First-principles data

Au2Sn2Te3 (P2_1/c, monoclinic), at the lattice parameters of Ag2Sn2Te3 / DFT-HSE06 / theoretical band gap: 0.0 eV
N2Y3 (R-3m, rhombohedral) / r2SCAN+rVV10 / log moment slope with log volume: -0.16 / hydrostatic bulk modulus: 103 GPa
Li2Cr2O7·2H2O (Cc) / r2SCAN with spin–orbit coupling / r2SCAN gap with the coupling: 3.06 eV
HfWO4 (P4/nmm) / DFT-PBEsol / density of states within about 0.4 eV of the Fermi level: 0.690 states/eV per atom